Simulation summary

Crystal  Space group  Method  Theoretical min. direct gap [eV]
Ni2CuGeO6  No. 146  HSE06  0.56
TcZnF6  No. 148  HSE06  5.09